{"compound": "Zn2SiO4", "space_group": "R-3", "method": "harmonic phonons in HSE06 (as a correction to r2SCAN's)", "average vibrational frequency calculated with the HSE06 hybrid functional [1/cm]": 427, "E_ZPE from HSE06 phonons [meV per atom]": 79.4, "wavenumber of the softest cell-doubling phonon with the HSE06 hybrid functional (negative when imaginary) [1/cm]": 46, "highest HSE06 phonon frequency [1/cm]": 1007, "1D u_rms (O, 0 K, HSE06) [Å]": 0.0568, "O mean force constant ⟨F⟩ from HSE06 [N/m]": 309}